Computed values

crystal; symmetry; functional; result; observed
CrB-type TaB; -; DFT-PBE; "calculated density 14.02 g/cm3; E_hull (compound itself excluded from the hull) -64 meV atom⁻¹; energy of cohesion 8.01 eV per atom; DOS at E_F 0.22 per eV per atom"; density 14.2 g/cm³ (orthorhombic, 298 K)
TlTa₂Se₄; P-3m1; DFT-r2SCAN; "calculated density 9.05 g/cm3; energy of cohesion 4.86 eV per atom; DOS at E_F 0.48 per eV per atom"; -
Ba5Mn6C2P6; Cm; DFT-r2SCAN; "calculated density 4.63 g/cm3; E_hull (compound itself excluded from the hull) 54 meV atom⁻¹; energy of cohesion 4.27 eV per atom; DOS at E_F 0.16 per eV per atom"; -
RbCu₃Br₂Cl₂; C2; DFT-r2SCAN; "calculated density 3.90 g/cm3; E_hull (compound itself excluded from the hull) 40 meV atom⁻¹; energy of cohesion 3.08 eV per atom"; -
RbAu₂TaSe₄; Ama2; DFT-PBE; "calculated density 6.42 g/cm3; E_hull (compound itself excluded from the hull) 4 meV atom⁻¹; energy of cohesion 3.83 eV per atom"; -
Tb₂Rh₃Si; R-3m; DFT-r2SCAN; "calculated density 10.53 g/cm3; DOS at E_F 0.478 per eV per atom"; -
TiReC2; P63/mmc; DFT-r2SCAN; "calculated density 10.78 g/cm3; energy of cohesion 7.18 eV per atom; DOS at E_F 0.607 per eV per atom"; -
K₂PdSb₂; Cmcm; r2SCAN+rVV10; "calculated density 4.44 g/cm3; E_hull (compound itself excluded from the hull) -12 meV atom⁻¹; energy of cohesion 2.95 eV per atom"; -
ZrSeS; P2/m; r2SCAN+rVV10; "calculated density 4.69 g/cm3; E_hull (compound itself excluded from the hull) 46 meV atom⁻¹; energy of cohesion 5.56 eV per atom"; -
ScPt₂Ge; Cmcm; DFT-r2SCAN; "calculated density 12.67 g/cm3; E_hull (compound itself excluded from the hull) -10 meV atom⁻¹; energy of cohesion 5.86 eV per atom; DOS at E_F 0.28 per eV per atom"; -
Cs2Ag2Cd; Immm; DFT-r2SCAN; "calculated density 5.42 g/cm3; E_hull (compound itself excluded from the hull) 75 meV atom⁻¹; energy of cohesion 1.60 eV per atom; DOS at E_F 0.61 per eV per atom"; -
antifluorite K₂O; -; r2SCAN+rVV10; "calculated density 2.48 g/cm3; E_hull (compound itself excluded from the hull) -214 meV atom⁻¹; energy of cohesion 2.78 eV per atom"; density 2.32 g/cm³ (cubic, 293 K, listed as specific gravity), cohesive energy 789 kJ/mol (atomization enthalpy from thermochemical formation enthalpies)